CsLiHg2Br6 (R-3) by r2SCAN+rVV10 => heat of formation -1.06 eV/atom
RuRh3Pt12 (P4/mmm) by DFT-r2SCAN => heat of formation 0.00 eV/atom
Au2Ca3Sb2 (C2/m, No. 12) by r2SCAN+rVV10 => heat of formation -0.93 eV/atom
strontium indate (SrIn2O4) (Fd-3m, No. 227) by MACE-MPA-0 (machine-learned potential) => heat of formation -2.11 eV/atom